Simulation summary

According to r²SCAN, a random mixed crystal of Sc0.733Mg0.267S (#225) has an average Sc–S bond length of 2.62 angstrom and an average Mg–S bond length of 2.58 angstrom.
According to r2SCAN with HSE06 band edges, an aluminum-for-zinc substitution in trirutile zinc antimonate (remark: further charges may be stable) has a trap level Et − Ev (0/+1) of 2.74 eV and a trap depth Ec − Et (0/+1) of 0.02 eV.